Task: estimate the r²SCAN result for Ni₅Al₂In (Cmmm, No. 65).
Answer: average distance between In and its 12 nearest neighbours 2.650 Å